Calculated properties

Ta4CrMn3 in P4/mmm was studied in r²SCAN, where its net magnetic moment per formula unit equals 0.79 μB.
Mg4HgS5 in C2/m was studied in r2SCAN+rVV10, where its net magnetic moment per formula unit equals 0.00 μB.
Within r2SCAN+U, Cs2NaVF6 in C2/m is found to have a net magnetic moment per formula unit of 2.0 μB.
Within r2SCAN+rVV10, InSnCrCl6 in P3 (remark: another spin order may be lower) is found to have a net magnetic moment per formula unit of 3.00 μB.